{"formula": "KHg2F5", "sg": "No. 14", "xc": "r2SCAN", "net magnetic moment [μB per formula unit]": 0.00}
{"formula": "Ba5As2Te2", "sg": "No. 12", "xc": "r2SCAN", "net moment per formula unit [μB]": 0.00}
{"formula": "MgSO4·H2O", "sg": "No. 15", "xc": "r2SCAN+rVV10", "magnetic moment [μB/formula unit]": 0.00}
{"formula": "PdCoIn2", "sg": "No. 225", "xc": "PBEsol+SOC", "remark": "another spin order may be lower", "net moment [μB/formula unit]": 0.90}